First-principles data

* Rb3Hg4Bi2 (space group C2/m): DFT (PBEsol) modulus of rigidity (G) 11 GPa, Young's modulus E 27 GPa
* Al4NP2As (space group P-4m2): BEEF-vdW heat of formation -0.59 eV atom⁻¹
* HgSnS (mercury tin sulfide) (space group Pmn2_1): PET-OMAD-S (machine-learned potential) heat of formation -0.27 eV atom⁻¹
* C17H17N3O (space group P2_1): r2SCAN+rVV10 effective hole mass parallel to b 3.3 m_0, mh* normal to the bc plane 23 m_0, hole effective mass along c 46 m_0
* LiTlCe2Br8 (lithium thallium cerium bromide) (space group P2/m): r2SCAN+U magnetic moment 0.00 Bohr magnetons per atom
* Li3Au intermetallic (space group Fm-3m): r2SCAN meta-GGA Au 5d orbital occupancy per atom 9.9, DOS-weighted average of E − EF over occupied Au 5d states -4.59 eV
* CsCu2Sc3Te6 (space group C2/m): r2SCAN + SOC (remark: The undoped crystal's own electrons and holes change the coefficient by 10 μV/K or more up to 10¹⁹ per cm³ at 300 K, up to 10¹⁹ at 600 K and up to 10²⁰ at 900 K, and the second set's often at heavier doping and lower temperature too. Those values hang on the gap, and on giving electrons and holes the same relaxation time. r2SCAN usually makes a gap too narrow. HSE06 gives these bands a gap of 0.47 eV) intrinsic S at room temperature (DOS scattering model) 184 μV/K, intrinsic S at T = 600 K (DOS scattering model) 119 μV/K, intrinsic S at T = 900 K (DOS scattering model) 89 μV/K
* FeGeSbO6 (space group P-31c): r2SCAN+U Néel transition temperature 58 K, mean-field estimate of the ordering temperature 75 K, θCW -83 K, spin wave (SW) bandwidth WSW 8.2 meV, largest spin-wave velocity 5.4 km s⁻¹, spin-wave velocity along the slowest direction 4.0 km s⁻¹
* C8H4O8Pb2 (space group P-1): r2SCAN+rVV10 stiffness coefficient c24 8.9 GPa, stiffness coefficient c25 2.7 GPa, stiffness coefficient c26 -2.3 GPa, stiffness coefficient c34 -1.1 GPa, stiffness coefficient c35 9.0 GPa, stiffness coefficient c36 2.5 GPa
* PdPbTeO6 (space group P-31c): r2SCAN meta-GGA convex hull distance ΔE_hull 0.0 meV/atom, E_coh per atom 3.91 eV atom⁻¹, ρ 6.98 g/cm³, formation energy per atom including spin-orbit coupling -0.949 eV atom⁻¹
* wurtzite MgTe: PET-OMat-S+D3(BJ) (machine-learned potential) ΔE relative to P-3m1 -45.63 meV/atom
* CsK2CoO2 (cesium potassium cobalt oxide) (space group I4/mmm): r2SCAN meta-GGA basal-plane hole effective mass 5.9 m_0
* C17H15BrO3S (space group P-1): r2SCAN+rVV10 shifted to the HSE06 gap photon energy hν at the 1 per micron onset of direct absorption 4.17 eV, calculated optical absorption onset relative to Eg 0.03 eV, photon energy hν at the 10 per micron onset of direct absorption 4.28 eV, direct absorption coefficient at 589 nm 0.00 per μm, limiting efficiency of a 0.5-micrometre-thick solar cell based on the direct absorption spectrum 0.0 %
* Sc2MgGa intermetallic (space group Fm-3m): r2SCAN meta-GGA ⟨ε2^inter⟩ (800–2500 nm) 26
* CuAl2VN4 (space group I-42m): r2SCAN meta-GGA bulk modulus B 201 GPa
* orthorhombic TiNd2O5: r2SCAN meta-GGA heat of formation -3.63 eV atom⁻¹
* RbCuCrF6 (rubidium copper chromium fluoride) (space group C2): r2SCAN+U modulus of the chromium nuclear quadrupole coupling e²Qq/h 12.3 MHz, Cr NQR frequency ν_NQR (highest line) 6.23 MHz
* skippenite (Bi2TeSe2), electrons as charge carriers: HSE06 + SOC S at carrier concentration 1e+19 cm⁻³ and T = 900 K -114 μV/K, S at carrier concentration 1e+20 cm⁻³ and T = 900 K -112 μV/K
* tetragonal PdHg(110)/tetragonal CuGaSe2(103): r2SCAN+rVV10 (remark: this method failed a lab check: work of separation) work of separation W_sep 1.05 J/m^2
* MgMo2O4 (magnesium molybdenum oxide) (space group Fd-3m), at 9 GPa: DFT (PBEsol) lowest zone-center optical phonon frequency (negative if imaginary) -495.3 1/cm
* Pt5TlP (platinum thallium phosphide) (space group P4/mmm), (001) slab, slab: large: RPBE DFT-RPBE adsorption energy E_ads of C 1.95 eV, DFT-RPBE adsorption energy E_ads of O 2.00 eV, difference in energy of adsorption (C minus O) at the GGA-RPBE level -0.049 eV
* AgBrCl (space group P2/m): OFR2 electronic density of states near the Fermi level (within about 0.4 eV) 0.679 states/eV per atom
* Ti4Nb3 intermetallic (space group P2_1/m): r2SCAN meta-GGA Ti 3d partial density of states at the Fermi level per eV per Ti atom 1.18, Nb 4d partial density of states at the Fermi level per eV per Nb atom 0.95
* Sr2CrVO6 (space group Fm-3m): r2SCAN+U stiffness coefficient c11 326 GPa, stiffness coefficient c12 115 GPa, stiffness coefficient c44 122 GPa